C20H16Br4InS8Se8 [P-1], at 1 GPa by HSE06+D3(BJ) => calculated band gap 0.00 eV
RhPdTe [Pnma] by r2SCAN => elastic constant (C11) 207 GPa, elastic constant (C12) 92.2 GPa, elastic constant (C13) 122 GPa, elastic constant (C22) 171 GPa, elastic constant (C23) 143 GPa, elastic constant (C33) 209 GPa
tetragonal barium tungstate, -2% biaxial strain parallel to (100) by TASK => calculated smallest direct gap 5.841 eV
ZnNbTa [Cmmm] by r2SCAN => unscreened plasma energy of free electrons 4.03 eV, least unscreened plasma energy over polarisations 3.86 eV, lowest plasmon 18.86 eV, sunlight absorbed by an opaque piece 39 %, daylight through a 10 nm film 17 %, width of hyperbolic range 0.00 eV
VGdO3 [P-1] by r2SCAN+U => mean Bader charge (Gd) 2.11 e, mean Bader charge (V) 1.94 e, mean Bader charge (O) -1.35 e
TlCs2AsBr6 [Fm-3m] by HSE06 => calculated least direct gap 1.28 eV, calculated band gap with spin-orbit coupling 0.78 eV, calculated least direct gap with spin-orbit coupling 0.78 eV
junction between InAs0.125P0.875 and In0.875Ga0.125As0.375P0.625, (001) orientation, at the in-plane lattice constant of InP by HSE06 + spin-orbit coupling => electron barrier from the first layer into the second -0.129 eV, hole barrier from the first layer into the second -0.119 eV, calculated first layer's gap 1.23 eV, calculated second layer's gap 0.985 eV
Tl2Se3 (thallium(III) selenide) [C2/c], conduction-band electrons by r2SCAN + spin-orbit coupling (remark: The undoped crystal's own electrons and holes change the coefficient by 10 μV/K or more up to 10¹⁸ per cm³ at 900 K, and the second set's often at heavier doping and lower temperature too. Those values hang on the gap, and on giving electrons and holes the same relaxation time. r2SCAN usually makes a gap too narrow. HSE06 gives these bands a gap of 0.97 eV) => Seebeck coefficient at 300 K (doping 1e+18 per cm³) -385 μV/K, Seebeck coefficient at 300 K (doping 1e+19 per cm³) -204 μV/K, Seebeck coefficient at 300 K (doping 1e+20 per cm³) -95 μV/K, Seebeck coefficient at 300 K (doping 1e+21 per cm³) -42 μV/K
HfTiN2 [I41/amd] by PBEsol+DMFT => calculated band gap 0.00 eV
Te2Se [R3m], holes by HSE06 + spin-orbit coupling => Seebeck coefficient at 600 K (doping 1e+18 per cm³) 273 μV/K, Seebeck coefficient at 600 K (doping 1e+19 per cm³) 505 μV/K, Seebeck coefficient at 600 K (doping 1e+20 per cm³) 324 μV/K, Seebeck coefficient at 600 K (doping 1e+21 per cm³) 149 μV/K
lanthanum-silicon-oxygen glass (18.2 at.% La, 18.2 at.% Si and 63.6 at.% O), fluorine interstitial by HSE06 (remark: this method missed its lab check; a learned potential made the glass; only 3 of 6 sites gave a value) => standard deviation over sites of the vertical level above valence band (charge 0 to -1) 0.19 eV
Ti2MoGe [P4/mmm] by r2SCAN => field gradient Vzz (Ti) -6.00 ×10²¹ V/m², field gradient's asymmetry (Ti) 0.19, quadrupole coupling size (Ti) 35.9 MHz, highest NQR line (Ti) 7.66 MHz, field gradient Vzz (Mo) -7.22 ×10²¹ V/m², field gradient's asymmetry (Mo) 0.00
Mn3Si [Pmmn], (100) surface, ending in Mn3Si over Mn3Si by r2SCAN => tensile surface stress averaged over directions 0.4 N/m
VNb2O3 [P4/mmm], double counting: following, bands: r2scan, kelvin: 600 by r2SCAN+DMFT at 600 K => magnetic ions' share of the states at the poorer edge of the gap by DMFT, taken as 0 if there is no gap or a wide band sets it 0.00 %
In8NiLa2 [P4/mmm] by r2SCAN => elastic constant (C11) 106 GPa, elastic constant (C12) 38.5 GPa, elastic constant (C13) 38.6 GPa, elastic constant (C33) 108 GPa, elastic constant (C44) 24.8 GPa, elastic constant (C66) 39.1 GPa
FeTlB2O6 [R-3] by r2SCAN (remark: not the ground state) => lowest optical phonon at the zone centre (negative if imaginary) 140.6 cm⁻¹
ScYO2Te [P21/m] by r2SCAN => electronic permittivity 6.24, ionic permittivity 11.0, refractive index 2.50, birefringence 0.237, reflectance below the gap 0.183, electronic polarisability 14.2 Å³ per formula unit
Sr3CoSb2O9 [C2/m] by r2SCAN+U and HSE06 (remark: has imaginary modes) => electronic permittivity 3.87, refractive index 1.97, birefringence 0.022, reflectance below the gap 0.106, electronic polarisability 22.4 Å³ per formula unit, highest polar longitudinal frequency 756 cm-1
ordered Mg0.8Zn0.2O [I4/mmm], (001) plane strained biaxially by +2.4%, remaining dimensions unchanged by HSE06 => calculated band gap 4.42 eV
PtGe2Te2Se2 [C2/m] by HSE06 + spin-orbit coupling => undoped conductivity over relaxation time (300 K) 0.00085 ×10¹⁸ per Ω m s, undoped conductivity over relaxation time (600 K) 0.11 ×10¹⁸ per Ω m s, undoped conductivity over relaxation time (900 K) 0.81 ×10¹⁸ per Ω m s
RhZn2Ge [P63/mmc] by r2SCAN => mean Bader charge (Rh) -0.93 e, mean Bader charge (Zn) 0.37 e, mean Bader charge (Ge) 0.18 e
In2BP3 [I-4m2], +3% uniaxial strain along [001] by PBEsol => lowest optical phonon at the zone centre (negative if imaginary) 50.50 cm⁻¹, mean lattice thermal conductivity at 300 K 14.09 W/(m K), lattice thermal conductivity across the c axis at 300 K 15.48 W/(m K), mean lattice thermal conductivity at 300 K with a single isotope of each element 14.16 W/(m K)
La2NiO4 [P42/ncm] by r2SCAN+U (remark: without LO-TO splitting) => highest zone-center phonon 687 cm-1
In5Zn [C2/m] by r2SCAN => absorption of a small sphere in water (400 to 700 nm) 3.2 μm²/μm³, absorption of a small sphere in water (700 to 1350 nm) 0.99 μm²/μm³
Mg3RbKGeP4 [P2], under uniaxial strain of +2.4% in the [001] direction by PBEsol => lowest optical phonon at the zone centre (negative if imaginary) 48.39 cm⁻¹
OsPbAg2Cl8 [P2/m] by r2SCAN+rVV10 => states at the Fermi level 0.24 per eV per atom
SnSrOTe [Pnma], T/K = 300 by r2SCAN+rVV10 => frequency below which heat is carried in 100 nm grains (50%) 38 cm-1, frequency below which heat is carried in 100 nm grains (90%) 141 cm-1
TlNpI6 [C2/m], 237Np Mössbauer spectrum by r2SCAN+rVV10 => isomer shift against NpAl2 (Np) -7 mm/s
TlCsGeI4 [I4mm] by r2SCAN+rVV10 => mean Bader basin volume (Cs) 40.5 Å³, mean Bader basin volume (Tl) 37.2 Å³, mean Bader basin volume (Ge) 18.6 Å³, mean Bader basin volume (I) 49.9 Å³
Co2Si3 [P63/mmc] by r2SCAN => magnetic moment 0.00 μB/atom
PdRuSrAs2 [I-4m2] by r2SCAN => volume 20.3 Å³/atom
MgCuO2 [I41/amd] by r2SCAN => highest phonon frequency 623 cm-1, highest longitudinal phonon frequency at gamma 623 cm-1, mean phonon frequency 341 cm-1, Debye temperature of the mean phonon frequency 654 K, widest phonon gap 0 cm-1, zero point energy 63.4 meV/atom